formula & symmetry & theory & minimum optical phonon frequency ω_min at the Γ point (imaginary modes negative) [cm^-1] \\
\hline
GeSb2S2Te2 & R3m & DFT (LDA) & 39.38 \\